Computed values

Crystal  Case  Method  Remark  Result
amorphous hafnium-oxygen (33.3 at.% Hf and 66.7 at.% O)  lithium replacing hafnium, site-averaged, EF at the VBM, referenced to bcc Li and hcp Hf  DFT (r2SCAN)  the same calculation in HSE06 failed its lab check; a learned potential made the glass  formation energy (charge -1) 9.87 eV; formation energy (charge -2) 11.00 eV; formation energy (charge -3) 11.99 eV
tetragonal AgAlSe₂(103)/tetragonal AgAlS₂(103)  -  hybrid DFT (HSE06)  not checked against measurements  valence offset (film less substrate) 0.58 eV; conduction offset (film less substrate) -0.30 eV